First-principles data

At the r²SCAN level, Ca₃Mg₃In₂ [P6̄2m] shows a V/N of 29.6 Å³/atom.